Calculated properties

formula & space group & method & remark & result \\
\hline
tetragonal BiRu$_2$NbZr$_4$Ba & No. 129 & DFT (r2SCAN) & - & volume of the unit cell 429.1 Å³; number of atoms in the cell 18; volume per atom 23.84 Å³ \\
monoclinic Sn$_2$Pd$_2$La & No. 12 & hybrid DFT (HSE06) & - & cell volume V 230.3 Å³; number of formula units Z 2 \\
tetragonal AlGa$_2$InP$_4$ & No. 82 & DFT (LDA) & - & cell volume 337.8 Å³; number of formula units Z 2 \\
LaIr5 & P6/mmm & MACE-MPA-0 (machine-learned potential) & - & unit cell volume 109.5 Å³; number of formula units Z 1 \\
trigonal Co$_2$PtMn$_3$Sb$_3$ & No. 156 & DFT-PBEsol & - & unit cell volume 151.3 Å³; number of atoms in the cell 9 \\
hexagonal InSc$_2$P & No. 194 & DFT (r2SCAN) & - & volume of the unit cell 176.6 Å³; number of formula units Z 2 \\
C6O10N10F2 & P21/c & r²SCAN+rVV10 & - & unit-cell volume (56 atoms) 674.8 Å³ \\
trigonal Zn$_3$MgS$_3$Te & No. 156 & DFT (r2SCAN) & - & conventional cell volume 180.2 Å³; number of formula units Z 1 \\
tetragonal YNa$_2$Ba & No. 123 & hybrid DFT (HSE06) & doubtful: it relaxed to a cell whose proportions differ from the given one's by over 8% & conventional cell volume 166.0 Å³; number of formula units Z 1; volume per atom 41.49 Å³ \\
monoclinic Zn$_4$MgO$_5$ & No. 12 & rigid-ion Morse (force field) & - & conventional cell volume (20 atoms) 182.9 Å³ \\
cubic Cr$_2$BeO$_4$ & No. 227 & r²SCAN+U & - & unit cell volume (Z = 8) 496.2 Å³ \\
monoclinic TiSi$_2$O$_6$ & No. 5 & rigid-ion Morse (force field) & - & unit-cell volume 258.5 Å³; number of atoms in the cell 18 \\
LiIn$_{2}$AsS$_{2}$ & No. 119 & DFT (r2SCAN) & - & unit cell volume 294.8 Å³; number of formula units Z 2 \\
SrNb2O4 & Pbcm & HSEsol & - & volume of the unit cell 362.9 Å³; number of formula units Z 4 \\
Fe3RuB16 & P2/m & DFT (r2SCAN) & - & conventional cell volume (20 atoms) 147.8 Å³ \\
cubic Sn$_3$Co$_4$Mn$_4$Ti$_4$Ge & No. 215 & SOGGA & - & volume of the unit cell 207.2 Å³; number of atoms in the cell 16 \\
tetragonal MgPb$_2$Si$_2$O$_7$ & No. 113 & DFT (r2SCAN) & - & volume of the conventional unit cell (Z = 2) 342.0 Å³ \\
tetragonal CdMgS$_2$ & No. 123 & DFT-PBEsol & - & volume of the unit cell (4 atoms) 74.84 Å³; volume per atom 18.71 Å³ \\
Ge7Si & R3m & r²SCAN+SOC & - & cell volume V (hexagonal axes) 538.4 Å³; number of formula units Z 3 \\
tetragonal BaRb$_4$As$_2$Se & No. 140 & r²SCAN+rVV10 & - & conventional cell volume (32 atoms) 1133 Å³ \\
monoclinic AlNiCo$_2$NbTi & No. 12 & SG4 & - & unit-cell volume (Z = 4) 305.4 Å³ \\
rhombohedral Lu$_3$K$_4$SbSe$_8$ & No. 166 & r²SCAN+rVV10 & - & volume of the unit cell (hexagonal axes) 1332 Å³; number of atoms in the cell 48; volume per atom 27.74 Å³ \\
tetragonal Sn$_2$PbSrO$_6$ & No. 123 & LAK & - & unit cell volume (Z = 1) 137.9 Å³; volume per atom 13.79 Å³ \\
CrB-type NiZr & - & MACE-MPA-0 (a learned potential that was trained on PBE), at its own relaxed structure and not DFT's & - & volume of the conventional unit cell 134.7 Å³; number of atoms in the cell 8; volume per atom 16.84 Å³ \\